CaPdCuP2 [I-4m2, #119] / HSE06 hybrid DFT / energy of formation -0.83 eV/atom
Sc4HfCo5 [P4/mmm, #123] / r2SCAN meta-GGA / energy of formation -0.33 eV/atom
Sn5S6 [C2/m, #12] / DFT (PBEsol) / energy of formation -0.44 eV/atom
Sr3TiSn2O9 [P-3m1, #164] / r2SCAN meta-GGA / energy of formation -2.79 eV/atom
In3Bi3S8 [R-3m, #166] / PET-OMAD-S (machine-learned potential) (remark: doubtful: it relaxed to a cell whose proportions differ from the given one's by over 8%) / energy of formation -0.41 eV/atom
Cs2In2Cl5 [Imma] / r2SCAN+rVV10 / energy of formation -1.69 eV/atom
PbTa2O6 [P4/mmm, #123] / DFT (PBEsol) / energy of formation -2.59 eV/atom
C10H16Br6In2P2 [Pm] / r2SCAN+rVV10 / energy of formation -0.31 eV/atom